| crystal | symmetry | theory | result |
|---|---|---|---|
| BaScMgSn2 | I-4m2 | r2SCAN | unit cell volume 301.4 Å³; number of atoms in the cell 10; volume per atom 30.14 Å³ |
| tetragonal Pb₂TiRuO₆ | P4/mmm, #123 | MACE-MPA-0 (machine-learned potential) | unit cell volume (10 atoms) 126.8 Å³; volume per atom 12.68 Å³ |
| hexagonal Ti₅Sn₃S | P6₃/mcm, #193 | r2SCAN | volume of the conventional unit cell 321.1 Å³; number of atoms in the cell 18; volume per atom 17.84 Å³ |
| orthorhombic Sc₂Se₃ | Pnma, #62 | rVV10 | volume of the unit cell (20 atoms) 435.4 Å³ |
| rhombohedral InSnPo | R3̄m, #166 | r²SCAN+rVV10 | unit cell volume (hexagonal axes, Z = 6) 670.5 Å³ |
| orthorhombic KY(TeO₃)₂ | Pnma, #62 | vdW-DF2 | cell volume V 757.2 Å³; number of atoms in the cell 40 |
| tetragonal K₂UO₄ | I4/mmm, #139 | r2SCAN | cell volume 248.6 Å³; number of formula units Z 2 |
| orthorhombic K₃PO₂S₂ | Cmc2₁, #36 | r²SCAN+rVV10 | conventional cell volume (Z = 4) 740.5 Å³ |